Calculated properties

| compound | space group | system | lab value | theory | remark | result |
|---|---|---|---|---|---|---|
| ordered Hf₀.₂₅Zr₀.₇₅ | P6₃/mmc, hexagonal | - | - | r²SCAN | - | V/N 23.2 Å^3/atom |
| ordered VGa₀.₂₅Al₀.₇₅ | C2/m, monoclinic | - | - | r²SCAN | - | formation energy per atom -0.31 eV atom⁻¹ |
| Mg5Tl2 | Ibam | - | - | r²SCAN | - | thallium 6s density of states at the Fermi energy per eV per thallium atom 0.035; thallium 6p density of states at the Fermi energy per eV per thallium atom 0.62 |
| Sc2Ru5GaSi2 | P4/mbm | dilute B solute on Si's site | - | r²SCAN | - | heat of solution ΔH_sol at the solubility limit 0.20 eV; solute relaxation volume -8.0 Å³ per solute atom |
| Heusler CuRh₂Sn | Fm3̄m, cubic | - | - | r²SCAN | - | mean Bader atomic volume of rhodium 16.4 Å³; mean Bader atomic volume of copper 11.1 Å³; mean Bader atomic volume of tin 14.4 Å³ |
| Ni₆VZn | P4/mmm, tetragonal | - | - | r²SCAN | metallic, and in good metals electrons carry most of the heat | bulk/shear modulus ratio 2.17; compressional wave velocity 6.26 km/s; shear wave velocity 3.34 km/s; mean sound speed 3.73 km/s; T_Debye 502 K; amorphous limit of the lattice thermal conductivity 1.5 W m-1 K-1 |
| HfSSe₃Sn | Pm, monoclinic | - | - | rVV10 | - | bulk modulus B 28 GPa |
| MgSi2Se5 | Pmma | - | - | r2SCAN+rVV10 | - | total magnetic moment per atom 0.00 μB/atom |
| PrCuSn2 | Cmcm | - | - | r²SCAN | 4f moments left out | total magnetic moment per atom 0.00 μB/atom |
| Al₃Co₁₄Pr₂ | R3̄m, rhombohedral | - | - | r²SCAN | - | theoretical density 7.67 g/cm3 |
| WC-type molybdenum monocarbide | - | +2% uniaxial strain along [1-100] | - | SCAN | - | electronic density of states near the Fermi level (within about 0.2 eV) 0.200 states/eV per atom; mean magnitude of the group velocity on the Fermi surface 5.754 10⁵ m/s; strain energy 7.669 meV atom⁻¹; uniaxial normal stress (compression negative) 10.99 GPa |
| Al₅NiPt₃ | P3m1, trigonal | Ga on the Al site (site 4 of 5), 1 in 20 | - | MS-PBEl | doubtful: it includes the strain energy of another functional's geometry | substitution energy E_sub 0.46 eV |
| BiS₃Sb₃Te₃ | Cm, monoclinic | - | - | HSE06 with spin–orbit coupling | - | 300 K conductivity-to-relaxation-time ratio (undoped) 0.0029 ×10¹⁸ per Ω m s; 600 K conductivity-to-relaxation-time ratio (undoped) 0.11 ×10¹⁸ per Ω m s; 900 K conductivity-to-relaxation-time ratio (undoped) 0.52 ×10¹⁸ per Ω m s |
| Ba2Bi2O2Se3 | C2/m | - | - | r2SCAN with spin–orbit coupling | The undoped crystal's own electrons and holes change the coefficient by 10 μV/K or more up to 10¹⁸ per cm³ at 900 K, and the second set's often at heavier doping and lower temperature too. Those values hang on the gap, and on giving electrons and holes the same relaxation time. r2SCAN usually makes a gap too narrow. HSE06 gives these bands a gap of 1.42 eV | electrical conductivity per relaxation time σ/τ of the undoped material in its most conductive direction at 600 K 0.00020 ×10¹⁸ per Ω m s; electrical conductivity per relaxation time σ/τ of the undoped material in its most conductive direction at 900 K 0.017 ×10¹⁸ per Ω m s; undoped conductivity-to-relaxation-time ratio in the second most conductive principal direction at 600 K 8.4e-05 ×10¹⁸ per Ω m s; undoped conductivity-to-relaxation-time ratio in the second most conductive principal direction at 900 K 0.0065 ×10¹⁸ per Ω m s; undoped electrical conductivity over relaxation time along the third principal axis at 600 K 2.3e-05 ×10¹⁸ per Ω m s; undoped electrical conductivity over relaxation time along the third principal axis at 900 K 0.0017 ×10¹⁸ per Ω m s |
| PtSe₂(0001)/BaNbO₃(111) | - | - | - | r2SCAN+rVV10 | - | work of separation 2.01 J/m²; shortest nearest-neighbor distance across the interface 2.43 Å; contact potential difference Φ(film) − Φ(substrate) 0.862 eV |
| KO₈SbV₂ | Pnma, orthorhombic | - | - | r²SCAN | - | highest phonon frequency ω_max 1062 cm⁻¹; highest longitudinal-optic mode frequency at the Brillouin zone centre 1062 cm⁻¹; phonon band centre 391 cm⁻¹; ΘD from the first moment of the phonon DOS 750 K; widest gap in the phonon density of states 205 cm⁻¹; zero-point energy 72.7 meV atom⁻¹ |
| BCo₄P₃ | Pm, monoclinic | - | - | r²SCAN | - | unscreened Drude plasma frequency ħω_p 3.56 eV; minimum unscreened plasma energy over polarizations 2.61 eV; lowest plasmon frequency 22.92 eV; solar absorptance at zero transmittance 52 %; daylight transmission at 10 nm thickness 21 %; hyperbolic bandwidth 0.15 eV |
| CsKInCl3 | C2/m | - | - | r2SCAN+rVV10 | - | minimum In–Cl interatomic distance 2.74 Å; minimum K–Cl interatomic distance 3.02 Å; minimum Cs–Cl interatomic distance 3.36 Å |
| N₆ScW₃ | P6₃/mcm, hexagonal | - | - | r²SCAN | - | theoretical density 9.47 g/cm3; E_coh per atom 6.36 eV atom⁻¹; Fermi-level density of states 0.46 per eV per atom |
| N₁₂P₆SZn₄ | I4̄3m, cubic | S antisite on the Zn site | - | r2SCAN with HSE06 band edges | - | emission FWHM at 300 K for hole capture in charge state -2 0.48 eV |
| CoZn₃ | P6₃/mmc, hexagonal | - | - | r2SCAN with spin–orbit coupling | - | orbital moment μL of Co for spins parallel to the c axis 0.076 μB; orbital moment per Co atom (M ∥ a) 0.077 μB |
| GeRu₂SiY | I4mm, tetragonal | 99Ru Mössbauer spectrum | - | r²SCAN | - | δIS (Ru, rel. to Ru metal) -0.37 mm/s; e²qQ for Ru 0.43 mm/s; principal EFG component Vzz at the Ru site 5.49 ×10²¹ V/m²; ruthenium electric field gradient (EFG) asymmetry parameter 0.42 |
| YCu3V4O12 | C2/m | - | - | r2SCAN+U | - | average on-site IFC (Y) 126 N/m; average on-site IFC (Cu) 185 N/m; average on-site IFC (V) 291 N/m; average on-site IFC (O) 181 N/m |
| SrZnSbBr | R-3m | - | - | r2SCAN+rVV10 | - | energy offset between the first and second valence bands 0.00 eV |
| Ba₆HfMg₂MnMo₂O₁₈ | I4/mmm, tetragonal | - | - | r2SCAN+U | - | theoretical density 6.62 g/cm3; energy relative to competing phases 27 meV atom⁻¹ |
| Au₂BaGeSSe₃ | P1, triclinic | at 300 K | - | r2SCAN+rVV10 | - | intragrain lattice thermal conductivity along a for a grain size of 100 nm 1.1 W m-1 K-1; κL ∥ b (within one 100 nm grain) 0.67 W m-1 K-1; lattice thermal conductivity along the c axis within a single 100 nm grain 0.72 W m-1 K-1 |
| rhombohedral dibismuth tritelluride | R3̄m, rhombohedral | - | a = 4.383, c = 30.487 Å (tellurobismuthite, hexagonal axes) | r2SCAN+rVV10 | - | length of lattice vector a 4.392 Å; c 31.39 Å |
| In3Ga2P5 | I-4m2 | - | - | HSE06 | - | length of lattice vector a 4.038 Å; c 28.78 Å; theoretical density 4.521 g/cm3; ⟨dNN⟩ 2.466 Å; shortest interatomic distance 2.402 Å |
| a-Si₄N₂O₅ | - | Ag at an interstitial site, mean over sites, Fermi level at the valence band's top, against fcc Ag | - | r²SCAN | the same calculation in HSE06 failed its lab check in oxides; a learned potential made the glass | E_f (q = +2) 0.87 eV; E_f (q = +1) -0.06 eV; E_f (q = 0) 2.73 eV; E_f (q = -1) 5.69 eV |
| Br₆Rb₃Zn | Cmc2₁, orthorhombic | - | - | r2SCAN+rVV10 | - | zinc 3d density of states at the Fermi energy per eV per zinc atom 0.00; bromine 4p density of states at the Fermi energy per eV per bromine atom 0.089 |
| Na4NiF6 | R-3c | - | - | r2SCAN+U | - | 3d orbital population per Ni atom (occupied states) 8.2; centre of gravity of the occupied Ni 3d states with respect to the top of the valence band -1.57 eV; 2p orbital population per F atom (occupied states) 5.8; centre of gravity of the occupied F 2p states with respect to the top of the valence band -2.54 eV |
| AuNb₆Pt | Pm3̄, cubic | - | - | r²SCAN | - | bulk modulus B 207 GPa |